DFT results

CrFe2 (P-3m1) | MEAM (force field) | volume of the conventional unit cell 35.44 Å³ | number of formula units Z 1 | volume per atom 11.81 Å³
CdBeHg2Te4 (I-42m) | PET-MAD-S 1.6 (machine-learned potential) | cell volume 505.8 Å³ | number of formula units Z 2 | volume per atom 31.61 Å³
Pb2FeNbO6 (Fm-3m) | r2SCAN (remark: not the ground state) | unit cell volume 511.6 Å³ | number of formula units Z 4
CdHgZn2S4 (I-4) | r2SCAN | volume of the unit cell 358.0 Å³ | number of formula units Z 2
BaCdOS (P6_3mc) | PET-OMAD-S+D3(BJ) (machine-learned potential) | unit cell volume (8 atoms) 179.9 Å³ | volume per atom 22.49 Å³
Rb3AuGe4 (Pmmn) | PET-OMat-S+D3(BJ) (machine-learned potential) | cell volume 511.6 Å³ | number of formula units Z 2
GaBAs2 (Pmc2_1) | SevenNet-l3i5 (machine-learned potential) | unit-cell volume (Z = 2) 142.6 Å³
Ga4N (P-43m) | MACE-MPA-0 (machine-learned potential) | unit cell volume (Z = 1) 81.17 Å³
Ti3WCu4 (I4mm) | PET-MAD-S 1.6 (machine-learned potential) | volume of the unit cell (Z = 2) 223.4 Å³
Nb2Ga3 (Fdd2) | r2SCAN | volume of the unit cell 638.0 Å³ | number of atoms in the cell 40 | volume per atom 15.95 Å³
LaReIn5 (P4/mmm) | PBEsol | unit-cell volume 168.6 Å³ | number of atoms in the cell 7 | volume per atom 24.09 Å³
2H-CuAlO2 (P63/mmc) | PBEsol | unit cell volume (8 atoms) 79.41 Å³ | volume per atom 9.927 Å³
ordered Zr1.5Ti0.5AgCu (I4mm) | PET-OMat-S (machine-learned potential) | unit cell volume 290.6 Å³ | number of atoms in the cell 16
Rb2K2CdSb2 (R-3m) | r2SCAN+rVV10 | unit-cell volume (hexagonal axes) 978.6 Å³ | number of atoms in the cell 21
ZrAgZn (P-6m2) | LDA | volume of the conventional unit cell 49.68 Å³ | number of atoms in the cell 3
C8H6I4 (P-1) | r2SCAN+D3(BJ) | cell volume V 302.5 Å³ | number of atoms in the cell 18